Calculations on monoclinic LiBrCl$_2$ in C2/m, no. 12 with r2SCAN+rVV10 yield a change of the mean refractive index with pressure of 42.88 10⁻³ per GPa, a largest acousto-optic figure of merit for longitudinal sound of 137.64 10⁻¹⁵ s³/kg and a largest Brillouin figure n⁷p²/ρv of 7237.6 10⁻⁹ m² s/kg.
With DFT (PBEsol), we obtain for rhombohedral ordered Al$_{0.5}$In$_{0.5}$N in R$\bar{3}$m, no. 166 a lowest optical phonon at the zone centre (negative if imaginary) of 184.3 cm⁻¹, a mean lattice thermal conductivity at 300 K of 11.28 W/(m K), a lattice thermal conductivity across the c axis at 300 K of 11.22 W/(m K), a lattice thermal conductivity along the c axis at 300 K of 11.40 W/(m K) and a mean lattice thermal conductivity at 300 K with a single isotope of each element of 11.29 W/(m K).
Calculations on tetragonal AgCsBr$_3$ in I4/mcm, no. 140 with r2SCAN meta-GGA yield a formation energy of -1.10 eV/atom.
With r2SCAN meta-GGA, we obtain for NiAs-type VP a formation energy of -0.89 eV/atom. When it is measured, the formation enthalpy is -255.2 kJ/mol (298 K).